Computed values

When AgSc5Se8 (F-43m) is calculated with r2SCAN+rVV10, the CV,m at 50 K is 115 J/(mol K), the CV,m at 100 K is 230 J/(mol K), the CV,m at 200 K is 308 J/(mol K), the CV,m at 298 K is 329 J/(mol K), the CV,m at 600 K is 344 J/(mol K) and the CV,m at 1000 K is 347 J/(mol K).
We ran r²SCAN on Ti2NbGa (Cmcm) and found that its formation energy relative to the convex hull is 0.0 meV per atom, its cohesion energy is 5.02 eV/atom, its total density of states (TDOS) at EF is 0.78 per eV per atom, its unenhanced Sommerfeld coefficient γ is 7.32 mJ/(mol K²) and its ρ_calc is 6.55 g/cm³.
We ran r2SCAN+U on La2CoMnO6 (R-3, rhombohedral) and found that its CV,m at 50 K is 35 J/(mol K), its CV,m at 100 K is 89 J/(mol K), its CV,m at 200 K is 164 J/(mol K), its CV,m at 298 K is 200 J/(mol K), its CV,m at 600 K is 235 J/(mol K) and its CV,m at 1000 K is 244 J/(mol K).
We ran r²SCAN on CaBiSbO6 (P-31c, trigonal) and found that its CV,m at 50 K is 27.0 J/(mol K), its CV,m at 100 K is 70.2 J/(mol K), its CV,m at 200 K is 135.0 J/(mol K), its CV,m at 298 K is 171.0 J/(mol K), its CV,m at 600 K is 207.9 J/(mol K) and its CV,m at 1000 K is 218.7 J/(mol K).
When MgSeO (P2_13, cubic) is calculated with r²SCAN, the average linear thermal expansion coefficient at 300 K is 12.79 10⁻⁶/K, the thermodynamic Grüneisen parameter γth at 300 K is 1.366, the Cp(300 K) is 65.64 J/(mol K) and the S(298.15 K) is 73.86 J/(mol K).
When HfVPtS6 (P3m1, trigonal) is calculated with PBEsol+DMFT, the linear specific heat coefficient γ is 40.860 mJ/(mol K²).
When IrCo4Ni3 (P3m1, trigonal) is calculated with PBEsol+DMFT, the linear specific heat coefficient γ is 106.24 mJ/(mol K²).
We ran r2SCAN+rVV10 on CuMnInSe3 (Cm, monoclinic) and found that its CV,m at 50 K is 57.0 J/(mol K), its CV,m at 100 K is 103.8 J/(mol K), its CV,m at 200 K is 135.0 J/(mol K), its CV,m at 298 K is 142.8 J/(mol K), its CV,m at 600 K is 147.6 J/(mol K) and its CV,m at 1000 K is 148.8 J/(mol K).
We ran r²SCAN on Ti2Mn3Sb2 (R3m) and found that its formation energy relative to the convex hull is 90 meV per atom, its cohesion energy is 3.71 eV/atom, its total density of states (TDOS) at EF is 0.56 per eV per atom, its unenhanced Sommerfeld coefficient γ is 9.24 mJ/(mol K²), its ρ_calc is 6.80 g/cm³ and its formation energy per atom including spin-orbit coupling is -0.253 eV/atom.
When MgRu3B4 (Cmcm) is calculated with r²SCAN, the formation energy relative to the convex hull is 17 meV per atom, the cohesion energy is 6.01 eV/atom, the total density of states (TDOS) at EF is 0.37 per eV per atom, the unenhanced Sommerfeld coefficient γ is 7.04 mJ/(mol K²) and the ρ_calc is 7.47 g/cm³.
We ran r²SCAN on L12-ordered Pt3Cu and found that its formation energy relative to the convex hull is 0.0 meV per atom, its cohesion energy is 5.37 eV/atom, its total density of states (TDOS) at EF is 0.79 per eV per atom, its unenhanced Sommerfeld coefficient γ is 7.48 mJ/(mol K²), its ρ_calc is 18.67 g/cm³ and its formation energy per atom including spin-orbit coupling is -0.120 eV/atom.
We ran r2SCAN+rVV10 on YTe2 (P4/nmm) and found that its vibrational entropy at 50 K is 23.7 J/(mol K), its vibrational entropy at 100 K is 59.4 J/(mol K), its vibrational entropy at 200 K is 106.2 J/(mol K), its vibrational entropy at 298 K is 135.0 J/(mol K), its vibrational entropy at 600 K is 186.9 J/(mol K) and its vibrational entropy at 1000 K is 225.0 J/(mol K).
When ZnIn4Ga3 (C2/m) is calculated with r²SCAN, the formation energy relative to the convex hull is 68 meV per atom, the cohesion energy is 2.38 eV/atom, the total density of states (TDOS) at EF is 0.38 per eV per atom, the unenhanced Sommerfeld coefficient γ is 7.28 mJ/(mol K²) and the ρ_calc is 6.90 g/cm³.
We ran r²SCAN on iron-cobalt-boron metallic glass (39 at.% Fe, 34 at.% Co and 27 at.% B) (remark: a learned potential made the glass) and found that its vibrational entropy at 300 K is 2.80 k_B per atom and its ZPE is 53.5 meV per atom.
When PtPdAuGa (P4mm) is calculated with PBEsol+DMFT, the linear specific heat coefficient γ is 2.736 mJ/(mol K²).
When LiVTiSe4 (Cm, monoclinic) is calculated with PBEsol+DMFT, the linear specific heat coefficient γ is 39.172 mJ/(mol K²).
We ran r²SCAN on NaNbSe2 (P6_3/mmc, hexagonal) and found that its CV,m at 50 K is 22.0 J/(mol K), its CV,m at 100 K is 58.8 J/(mol K), its CV,m at 200 K is 86.0 J/(mol K), its CV,m at 298 K is 93.2 J/(mol K), its CV,m at 600 K is 98.0 J/(mol K) and its CV,m at 1000 K is 99.2 J/(mol K).
We ran r²SCAN on ZrAgZn11 (C2/m) and found that its formation energy relative to the convex hull is 21 meV per atom, its cohesion energy is 2.04 eV/atom, its total density of states (TDOS) at EF is 0.20 per eV per atom, its unenhanced Sommerfeld coefficient γ is 6.0 mJ/(mol K²) and its ρ_calc is 7.85 g/cm³.
We ran r²SCAN on La4Ga3Ge (Pmm2, orthorhombic) and found that its formation energy relative to the convex hull is 15 meV per atom, its cohesion energy is 4.29 eV/atom, its total density of states (TDOS) at EF is 0.62 per eV per atom, its unenhanced Sommerfeld coefficient γ is 11.60 mJ/(mol K²) and its ρ_calc is 6.24 g/cm³.
When Y8Sn5Bi (I-4, tetragonal) is calculated with r²SCAN, the formation energy relative to the convex hull is 22 meV per atom, the cohesion energy is 4.58 eV/atom, the total density of states (TDOS) at EF is 0.65 per eV per atom, the unenhanced Sommerfeld coefficient γ is 21.6 mJ/(mol K²), the ρ_calc is 6.22 g/cm³ and the formation energy per atom including spin-orbit coupling is -0.893 eV/atom.
When Sc5Te4 (I4/m, tetragonal) is calculated with r2SCAN+rVV10, the formation energy relative to the convex hull is 68 meV per atom, the cohesion energy is 4.61 eV/atom, the total density of states (TDOS) at EF is 0.69 per eV per atom, the unenhanced Sommerfeld coefficient γ is 14.58 mJ/(mol K²), the ρ_calc is 5.08 g/cm³ and the formation energy per atom including spin-orbit coupling is -1.149 eV/atom.
When a (100) surface slab of Nb3W4Mo4 (~14 Å thick, indexed on the ordered crystal's axes) is calculated with PBEsol+DMFT, the linear specific heat coefficient γ is 16.91 mJ/(mol K²).
When PaTi4S8 (R-3m) is calculated with r²SCAN, the formation energy relative to the convex hull is 3 meV per atom, the cohesion energy is 5.45 eV/atom, the total density of states (TDOS) at EF is 0.39 per eV per atom, the unenhanced Sommerfeld coefficient γ is 12.0 mJ/(mol K²), the ρ_calc is 4.33 g/cm³ and the formation energy per atom including spin-orbit coupling is -1.706 eV/atom.
When MgAlC (R-3m, rhombohedral) is calculated with r2SCAN+rVV10, the formation energy relative to the convex hull is 84 meV per atom, the cohesion energy is 4.50 eV/atom, the total density of states (TDOS) at EF is 0.07 per eV per atom, the unenhanced Sommerfeld coefficient γ is 0.51 mJ/(mol K²) and the ρ_calc is 2.57 g/cm³.